DFT results

With PBEsol, we obtain for rocksalt hafnium(IV) carbide in Fm$\bar{3}$m (uniaxial [001] strain of -3%) a c-axis resistivity scaling figure of merit (ρ$_{0λ}$) of 28.87 10⁻¹⁶ Ω m², an E$_{strain}$ of 19.11 meV atom⁻¹ and a uniaxial tensile stress (negative in compression) of -17.64 GPa.
With r2SCAN, we obtain for hexagonal close-packed elemental lithium a c-axis resistivity scaling figure of merit (ρ$_{0λ}$) of 9.567 10⁻¹⁶ Ω m².
Calculations on hexagonal tungsten monocarbide in P$\bar{6}$m2 with PBEsol yield a c-axis resistivity scaling figure of merit (ρ$_{0λ}$) of 27.87 10⁻¹⁶ Ω m².
Calculations on LuCu2Si2 in I4/mmm (on the lattice of CaCu2Si2) with r2SCAN yield a c-axis resistivity scaling figure of merit (ρ$_{0λ}$) of 13.68 10⁻¹⁶ Ω m².
With PBEsol, we obtain for TaW$_2$ in P$\bar{3}$m1 a c-axis resistivity scaling figure of merit (ρ$_{0λ}$) of 8.394 10⁻¹⁶ Ω m².
With PBEsol, we obtain for Au5Sn in R32 (+2.4% uniaxial strain along [0001]) a c-axis resistivity scaling figure of merit (ρ$_{0λ}$) of 22.36 10⁻¹⁶ Ω m² and a uniaxial tensile stress (negative in compression) of 2.835 GPa.
Calculations on φ-In$_2$Ag in I4/mcm ((001)-plane biaxial strain: +0.5%) with PBEsol yield a c-axis resistivity scaling figure of merit (ρ$_{0λ}$) of 9.537 10⁻¹⁶ Ω m² and a mean in-plane stress (negative in compression) of 0.615 GPa.
Calculations on AlB2-type HfB2 in P6/mmm (at 10 GPa) with PBE yield a c-axis resistivity scaling figure of merit (ρ$_{0λ}$) of 22.46 10⁻¹⁶ Ω m².
With r2SCAN, we obtain for Al$_3$Pt$_2$ in P$\bar{3}$m1 (uniaxially strained by +1% along [0001], zero transverse strain) a c-axis resistivity scaling figure of merit (ρ$_{0λ}$) of 28.48 10⁻¹⁶ Ω m², an E$_{strain}$ of 1.565 meV atom⁻¹ and a uniaxial tensile stress (negative in compression) of 3.077 GPa.
Calculations on D022 tantalum trialuminide (P = 9 GPa) with PBEsol yield a c-axis resistivity scaling figure of merit (ρ$_{0λ}$) of 44.13 10⁻¹⁶ Ω m².
With r2SCAN, we obtain for Rh$_2$CaP$_2$ in I4/mmm a c-axis resistivity scaling figure of merit (ρ$_{0λ}$) of 13.62 10⁻¹⁶ Ω m².
Calculations on TaNbMoC2 in R3m (on the lattice of ZrNbMoC2) with PBEsol yield a c-axis resistivity scaling figure of merit (ρ$_{0λ}$) of 7.504 10⁻¹⁶ Ω m².